Computed values

* LaZnSb2 (P21/c), (010) surface: r²SCAN+rVV10 surface energy 0.7 J/m²